When Fe2BaOS2 (Pmmn, no. 59) is calculated with r2SCAN shifted to the HSE06 gap, the refractive index na at 589 nm is 2.81, the index of refraction along b at a wavelength of 589 nm is 2.46 and the refractive index for 589 nm light polarised parallel to the c-axis is 2.63.
When RbGaSe2O8 (P-3, no. 147) is calculated with r2SCAN shifted to the HSE06 gap, the real part of the refractive index at 589 nm with the electric field perpendicular to c is 1.70 and the refractive index for 589 nm light polarised parallel to the c-axis is 1.69.
When K3RbSb2O5 (Cm, no. 8) is calculated with r2SCAN shifted to the HSE06 gap, the refractive index for 589 nm light polarised at an angle of 16° to the a-axis is 1.76, the refractive index at 589 nm at 24° to the c axis is 1.84 and the index of refraction along b at a wavelength of 589 nm is 1.85.
When Bi3Se2S2Cl (C2/m, no. 12) is calculated with r2SCAN+rVV10 shifted to the HSE06 gap, the refractive index at 589 nm normal to the ab plane is 3.97, the refractive index na at 589 nm is 4.35 and the index of refraction along b at a wavelength of 589 nm is 4.61.
We ran r2SCAN+U shifted to the HSE06 gap on the chromium titanium oxide CrTiO4 (C2/m, no. 12) and found that its refractive index along a* (λ = 589 nm) is 2.40, its index of refraction along b at a wavelength of 589 nm is 2.93 and its refractive index for 589 nm light polarised parallel to the c-axis is 2.98.
When SrNaI2Br (P21/m, no. 11) is calculated with r2SCAN+rVV10 shifted to the HSE06 gap, the refractive index for 589 nm light polarised at an angle of 33° to the a-axis is 1.84, the index of refraction along b at a wavelength of 589 nm is 1.85 and the refractive index at 589 nm at 30° to the c axis is 1.86.
We ran r2SCAN shifted to the HSE06 gap on the cesium potassium cadmium hydride CsK3Cd2H8 (P-3m1, no. 164) and found that its real part of the refractive index at 589 nm with the electric field perpendicular to c is 1.72 and its refractive index for 589 nm light polarised parallel to the c-axis is 1.76.
When CaZnH4 (Cmcm) is calculated with r2SCAN shifted to the HSE06 gap, the refractive index na at 589 nm is 1.95, the index of refraction along b at a wavelength of 589 nm is 2.02 and the refractive index for 589 nm light polarised parallel to the c-axis is 1.92.
We ran r2SCAN shifted to the HSE06 gap on the lutetium magnesium chromium sulfide Lu3Mg2CrS8 (R-3m, no. 166) and found that its real part of the refractive index at 589 nm with the electric field perpendicular to c is 2.47 and its refractive index for 589 nm light polarised parallel to the c-axis is 2.50.
When the titanium cobalt iridium antimonide Ti2CoIrSb2 (Pm, no. 6) is calculated with r2SCAN shifted to the HSE06 gap, the index of refraction along b at a wavelength of 589 nm is 5.62, the refractive index for 589 nm light polarised at an angle of 43° to the a-axis is 5.65 and the refractive index at 589 nm at 33° to the c axis is 5.67.
When Pa2BrCl8 (C2/m, no. 12) is calculated with r2SCAN+rVV10 shifted to the HSE06 gap, the refractive index at 589 nm at 25° to the c axis is 1.50, the refractive index for 589 nm light polarised at an angle of 16° to the a-axis is 1.86 and the index of refraction along b at a wavelength of 589 nm is 1.97.
When Pb2Cs2Te2Se (C2/m, no. 12) is calculated with r2SCAN shifted to the HSE06 gap+SOC, the refractive index along a* (λ = 589 nm) is 2.78, the refractive index for 589 nm light polarised parallel to the c-axis is 3.03 and the index of refraction along b at a wavelength of 589 nm is 3.66.
When C12H14N2O3 (P-1, no. 2) is calculated with r2SCAN+rVV10 shifted to the HSE06 gap, the refractive index at 589 nm at 48° to the c axis is 1.57, the refractive index for 589 nm light polarised at an angle of 51° to the a-axis is 2.00 and the real part of the refractive index at 589 nm with the electric field 29° off the b axis is 2.60.
When NpLi2GeSe4 (P2/m, no. 10) is calculated with r2SCAN shifted to the HSE06 gap, the 589 nm index of refraction with vibration direction approximately normal to (100) is 3.04, the refractive index at 589 nm at 4° to the c axis is 3.40 and the index of refraction along b at a wavelength of 589 nm is 3.39.
When TbCuSnS3 (P21/m) is calculated with r2SCAN shifted to the HSE06 gap, the index of refraction along b at a wavelength of 589 nm is 3.08, the refractive index for 589 nm light polarised at an angle of 7° to the a-axis is 3.12 and the refractive index at 589 nm for light polarized nearly perpendicular to the ab plane is 3.15.
When C14H12N2O2 (Pc, no. 7) is calculated with r2SCAN+rVV10 shifted to the HSE06 gap, the index of refraction along b at a wavelength of 589 nm is 1.84, the refractive index for 589 nm light polarised at an angle of 29° to the a-axis is 1.99 and the refractive index at 589 nm at 44° to the c axis is 2.25.